Computed values

r²SCAN gives Pd7Cu [Fm-3m, No. 225] a volume of the unit cell (32 atoms) of 467.6 Å³ and a volume per atom of 14.61 Å³.

r²SCAN+D4 predicts that Ga2AlTe3 [C2/m, No. 12] has a volume of the unit cell (24 atoms) of 748.3 Å³.

r²SCAN gives TaWSi [P-62m] a volume of the unit cell (9 atoms) of 137.7 Å³ and a volume per atom of 15.30 Å³.

r²SCAN gives Sr3MgPd8 [R3m, No. 160] a volume of the unit cell (hexagonal axes, Z = 3) of 699.5 Å³.

GGA-PBEsol predicts that Cs2NaSbCl6 double perovskite [Fm-3m] has a volume of the unit cell of 1222 Å³ and a number of formula units Z of 4.

SevenNet-0 (machine-learned potential) predicts that InBP2 [P-4m2] has a volume of the unit cell (Z = 1) of 70.60 Å³.

GGA-PBEsol gives Sc2MgTl [Fm-3m] a volume of the unit cell of 350.5 Å³ and a number of atoms in the cell of 16.

r²SCAN gives lithium sulphate [I-42d, No. 122] a volume of the unit cell of 294.3 Å³ and a number of atoms in the cell of 28.

r²SCAN+rVV10 gives Y3Sb2Te [Immm] a volume of the unit cell of 352.2 Å³, a number of atoms in the cell of 12 and a volume per atom of 29.35 Å³.

r²SCAN predicts that Hf8C3N5 [I4/mmm, No. 139] has a volume of the unit cell of 381.4 Å³ and a number of formula units Z of 2.

r²SCAN+U gives BiMgCo3O8 [R-3m, No. 166] a volume of the unit cell (hexagonal axes) of 436.8 Å³ and a number of formula units Z of 3.

r²SCAN gives AuCoO2 [R-3m] a volume of the unit cell (hexagonal axes) of 131.4 Å³ and a number of atoms in the cell of 12.

r²SCAN gives ordered Ge0.25Sn0.75O2 [P312, No. 149] a volume of the unit cell (24 atoms) of 532.4 Å³.

GGA-PBEsol gives RbIrSe2 [R3m, No. 160] a volume of the unit cell (hexagonal axes, 12 atoms) of 284.3 Å³.

GGA-PBEsol gives LaScRu2O6 [R3, No. 146] a volume of the unit cell (hexagonal axes) of 359.3 Å³ and a number of atoms in the cell of 30.

GGA-PBEsol predicts that AgZnBi [C2/m, No. 12] has a volume of the unit cell (12 atoms) of 261.1 Å³.